CsAuBr3 (space group I4/mmm), on the lattice of CsAuI3 by r²SCAN+D4 → electron band mass 0.43 mₑ
Na3ScIn2S6 (space group C2/m) by DFT (LDA) (remark: doubtful) → electron band mass 0.56 mₑ
HfPtSi (space group F-43m) by DFT-PBEsol → electron band mass 1.05 mₑ
zinc-blende ZnS by GLLB-SC → electron band mass 0.20 mₑ; vs experiment: electron mass = 0.34 m_e (cubic)